Simulation summary

At the r2SCAN+rVV10 level, AgSbSCl₂ (space group Cmcm, #63) shows a theoretical minimum direct band gap of 1.03 eV and a theoretical fundamental gap including spin–orbit effects of 0.99 eV. According to HSE06 hybrid DFT, Ag₂FeO₄ (space group Fddd, #70) has a theoretical minimum direct band gap of 0.83 eV. At the HSE06 hybrid DFT level, silver gallium oxide (space group Pna2₁, #33) shows a theoretical minimum direct band gap of 1.90 eV, a volumetric mass density of 6.30 g/cm3 and a decomposition energy ΔEd (compound minus competing phases) of 43 meV atom⁻¹. As measured, it has a band gap of 2.1 eV (β). According to HSE06 hybrid DFT, Ba₂CuNpS₅ (space group Cmc2₁, #36) has a theoretical minimum direct band gap of 0.80 eV. At the HSE06 hybrid DFT level, PmF3 (space group I4/mmm) (remark: 4f levels left out) shows a theoretical minimum direct band gap of 7.76 eV. According to HSE06 hybrid DFT, C₆H₁₅BrN₃NaO₃ (space group P31c, #159) has a theoretical minimum direct band gap of 5.93 eV and a theoretical fundamental gap including spin–orbit effects of 5.83 eV. According to HSE06 hybrid DFT, AgPaCl₆ (space group C2/m, #12) has a theoretical minimum direct band gap of 2.98 eV, a theoretical fundamental gap including spin–orbit effects of 2.78 eV and a theoretical min. direct gap (incl. SOC) of 2.78 eV. At the HSE06 hybrid DFT level, MnTi₅(PO₄)₆ (space group P1, #1) shows a theoretical minimum direct band gap of 1.37 eV. According to HSE06 hybrid DFT, Rb₂Sr₂US₆ (space group C2/m, #12) has a theoretical minimum direct band gap of 2.44 eV, a theoretical fundamental gap including spin–orbit effects of 2.23 eV and a theoretical min. direct gap (incl. SOC) of 2.24 eV. At the HSE06 hybrid DFT level, ordered GaTe₀.₂₅Se₀.₇₅ (space group P3m1, #156) shows a theoretical minimum direct band gap of 1.40 eV and a theoretical fundamental gap including spin–orbit effects of 1.10 eV. According to HSE06 hybrid DFT, Hg₃(BH₄)₂Te₂ (space group C2, #5) has a theoretical minimum direct band gap of 3.28 eV. At the HSE06 hybrid DFT level, RbNaCa₂I₆ (space group P3̄1m, #162) shows a theoretical minimum direct band gap of 5.15 eV.